compound  symmetry  case  theory  remark  result
La$_{6}$Ir$_{4}$Pd  I$\bar{4}$2m  -  r2SCAN  -  absorption of a small sphere in water (400 to 700 nm) 12 μm²/μm³; absorption of a small sphere in water (700 to 1350 nm) 6.0 μm²/μm³
KCuS  Pnma  Ba substitutional on K, in the growth environment that most promotes this defect  r2SCAN+rVV10 with HSE06 band edges  -  formation energy with Fermi level in mid gap 1.24 eV
Zr$_{7}$O$_{11}$N$_{2}$  P1  -  r2SCAN  -  largest longitudinal e 1.51 C/m²; largest longitudinal d 9.5 pC/N; largest shear d 17.9 pC/N; size of hydrostatic d 5.1 pC/N; largest longitudinal g 33.1 mV m/N; largest thickness coupling k2 2.6 %
BaWTeO$_{5}$F$_{2}$  P2$_{1}$/c  free carriers (electrons)  r2SCAN with spin–orbit coupling  The electrons are so heavy that they may hop rather than move in bands, which the calculation assumes  Seebeck coefficient at 300 K (doping 1e+18 per cm³) -682 μV/K; Seebeck coefficient at 300 K (doping 1e+19 per cm³) -484 μV/K; Seebeck coefficient at 300 K (doping 1e+20 per cm³) -285 μV/K; Seebeck coefficient at 300 K (doping 1e+21 per cm³) -78 μV/K
KMgBi  P4/nmm  -  r2SCAN with spin–orbit coupling  The undoped crystal's own electrons and holes change the coefficient by 10 μV/K or more up to 10¹⁸ per cm³ at 600 K and up to 10¹⁹ at 900 K, and the second set's often at heavier doping and lower temperature too. Those values, of which some even have their sign reversed, hang on the gap, and on giving electrons and holes the same relaxation time. r2SCAN usually makes a gap too narrow. HSE06 gives these bands a gap of 0.46 eV  undoped Seebeck coefficient with scattering by density of states (300 K) -787 μV/K; undoped Seebeck coefficient with scattering by density of states (600 K) -394 μV/K; undoped Seebeck coefficient with scattering by density of states (900 K) -264 μV/K
Y$_{3}$SeS$_{2}$F$_{3}$  R32  -  SevenNet-l3i5 (machine-learned potential)  -  volume 17.5 Å³ per atom
Cu$_{2}$ZnSiSe$_{2}$Te$_{2}$  Fmm2  +2% [001] uniaxial strain  LDA  doubtful: differences from other cells or methods may come from unequal k-meshes, smearings or other settings  lowest optical phonon at the zone centre (negative if imaginary) 57.28 cm⁻¹
VW$_{2}$MoCr  P2$_{1}$/m  -  r2SCAN  -  bulk modulus 242 GPa
LaZrTa$_{3}$O$_{11}$  P6$_{3}$22  -  HSE06  -  theoretical least direct gap 5.37 eV; theoretical band gap with spin-orbit coupling 5.18 eV
Cu2Ag3Au2  Cmmm  -  r2SCAN  -  unscreened plasma energy of free electrons 7.39 eV; least unscreened plasma energy over polarisations 6.79 eV; plasmonic quality −ε1/ε2 at 633 nm 2.0; sunlight absorbed by an opaque piece 21 %; daylight through a 10 nm film 43 %; width of hyperbolic range 0.00 eV
BaMg4Ge3  P4/mmm  holes  HSE06 with spin–orbit coupling  -  Seebeck coefficient at 600 K (doping 1e+18 per cm³) 37 μV/K; Seebeck coefficient at 600 K (doping 1e+19 per cm³) 41 μV/K; Seebeck coefficient at 600 K (doping 1e+20 per cm³) 69 μV/K; Seebeck coefficient at 600 K (doping 1e+21 per cm³) 85 μV/K
Ba$_{2}$SrWO$_{6}$  C2/m  biaxial ε$_{∥}$ = +1.5%, (010) plane  LDA  -  theoretical smallest direct gap 2.938 eV